Simulation summary

DFT-r2SCAN run on Ag1 B1 F6 Pd1 in P1 (remark: signs depend on the cell's orientation) finished: piezo constant e21 = 0.19 C/m², piezo constant e22 = 0.30 C/m², piezo constant e23 = -0.19 C/m², piezo constant e24 = -0.22 C/m², piezo constant e25 = -0.09 C/m², piezo constant e26 = 0.05 C/m²
r²SCAN+U and HSE06 run on Co1 O12 Ti1 V4 in C2 (remark: signs depend on the cell's orientation) finished: piezo constant e14 = -0.10 C/m², piezo constant e16 = -0.44 C/m², piezo constant e21 = -0.90 C/m², piezo constant e22 = -0.26 C/m², piezo constant e23 = 0.22 C/m², piezo constant e25 = 0.26 C/m²
DFT-r2SCAN run on Be3 O4 Zn1 in I-42m (remark: signs depend on the cell's orientation) finished: piezo constant e14 = -0.25 C/m², piezo constant e36 = -0.30 C/m²
r²SCAN+U and HSE06 run on Sr4CoMn2O9 in P1 (remark: signs depend on the cell's orientation) finished: piezo constant e11 = -0.02 C/m², piezo constant e12 = 0.00 C/m², piezo constant e13 = 0.00 C/m², piezo constant e14 = 0.00 C/m², piezo constant e15 = -0.01 C/m², piezo constant e16 = 0.00 C/m²
r²SCAN+rVV10 and r²SCAN run on SrGeSe2 in Pmc21 (remark: signs depend on the cell's orientation) finished: piezo constant e15 = -0.41 C/m², piezo constant e24 = -0.16 C/m², piezo constant e31 = -0.21 C/m², piezo constant e32 = -0.20 C/m², piezo constant e33 = -0.20 C/m²